DFT results

CmO(OH) in P2₁/m, monoclinic; HSE06; calculated direct gap Eg^dir: 4.49 eV; calculated band gap with SOC: 4.00 eV
Hf₆Mo₁₁O₄₈Rh in Cm, monoclinic; HSE06; calculated direct gap Eg^dir: 1.92 eV